DFT results

PdSiS (Pca21) was studied in r2SCAN shifted to the HSE06 gap, where its refractive index at long wavelengths equals 4.08, its electronic permittivity equals 16.6, its refractive index at 589 nm equals 5.13, its birefringence at long wavelengths equals 0.127, its birefringence at 589 nm equals 0.716 and its onset of direct absorption at 1 per μm equals 1.28 eV.

Within r2SCAN shifted to the HSE06 gap, ZnCdCuF6 (P-31c) is found to have a refractive index at long wavelengths of 1.50, an electronic permittivity of 2.25, a refractive index at 589 nm of 1.51, a birefringence at long wavelengths of 0.033, a birefringence at 589 nm of 0.034 and a Abbe number of 79.

Within r2SCAN+rVV10 shifted to the HSE06 gap, SnRb4GeSe6 (P1) is found to have a refractive index at long wavelengths of 2.10, an electronic permittivity of 4.41, a refractive index at 589 nm of 2.23, a birefringence at long wavelengths of 0.121, a birefringence at 589 nm of 0.132 and a Abbe number of 9.8.

PdBaKH3 (P6_3/mmc) was studied in r2SCAN shifted to the HSE06 gap, where its refractive index at long wavelengths equals 2.25, its electronic permittivity equals 5.07, its refractive index at 589 nm equals 2.47, its birefringence at long wavelengths equals 0.201, its birefringence at 589 nm equals 0.264 and its onset of direct absorption at 1 per μm equals 2.84 eV.

Within r2SCAN shifted to the HSE06 gap, RuYCaSrO6 (Pc) is found to have a refractive index at long wavelengths of 2.21, an electronic permittivity of 4.88, a refractive index at 589 nm of 2.34, a birefringence at long wavelengths of 0.027, a birefringence at 589 nm of 0.042 and a Abbe number of 8.6.

Within r2SCAN+rVV10 shifted to the HSE06 gap, C44H28LiN4 (P-1) is found to have a refractive index at long wavelengths of 2.21, an electronic permittivity of 4.87, a refractive index at 589 nm of 3.73, a birefringence at long wavelengths of 0.724 and a birefringence at 589 nm of 2.727.

Within r2SCAN+U+rVV10 shifted to the HSE06 gap, MnPb2BaBr8 (P2/m) is found to have a refractive index at long wavelengths of 2.03, an electronic permittivity of 4.12, a refractive index at 589 nm of 2.11, a birefringence at long wavelengths of 0.041, a birefringence at 589 nm of 0.043 and a Abbe number of 17.

BiRa2I (R-3m) was studied in r2SCAN shifted to the HSE06 gap with spin–orbit coupling, where its refractive index at long wavelengths equals 2.65, its electronic permittivity equals 7.04, its refractive index at 589 nm equals 2.68, its birefringence at long wavelengths equals 0.058, its birefringence at 589 nm equals 0.428 and its onset of direct absorption at 1 per μm equals 1.09 eV.